First-principles data

Within DFT (r2SCAN), Ti₁₅TeO₃₂ (#1) is found to have an enthalpy of formation of -3.15 eV/atom.

Holes in Ge3Te2Se (C2/m) was studied in r2SCAN+SOC (remark: The undoped crystal's own electrons and holes change the coefficient by 10 μV/K or more up to 10¹⁸ per cm³ at 300 K, up to 10¹⁹ at 600 K and up to 10²⁰ at 900 K, and the second set's often at heavier doping and lower temperature too. Those values hang on the gap, and on giving electrons and holes the same relaxation time. r2SCAN usually makes a gap too narrow. HSE06 gives these bands a gap of 0.31 eV), where its thermoelectric power at 300 K and a carrier density of 1e+18 cm⁻³ equals 171 μV/K, its thermoelectric power at 300 K and a carrier density of 1e+19 cm⁻³ equals 78 μV/K, its thermoelectric power at 300 K and a carrier density of 1e+20 cm⁻³ equals 89 μV/K and its thermoelectric power at 300 K and a carrier density of 1e+21 cm⁻³ equals 33 μV/K.

Within r2SCAN with HSE06 band edges, the point defect Vac_O in β-TeO₃ is found to have a zero-phonon energy for hole capture at a centre of charge +1 of 1.96 eV, a lattice relaxation energy for hole capture by the +1 charge state of 0.98 eV, a mean phonon energy of the q → q + 1 hole-capture transition with q = +1 of 54 meV, a Huang–Rhys factor S (lower bound, hole capture, q = +1) of 18.1, a classical activation energy for non-radiative capture of a hole by the defect with charge +1 of 0.25 eV and an Eem (radiative h⁺ capture, initial charge +1) of 0.99 eV.

MgNbI4 (R-3m) (on the lattice of MgVI4) was studied in rVV10, where its softest optical mode frequency at q = 0 (negative if unstable) equals 21.50 cm^-1.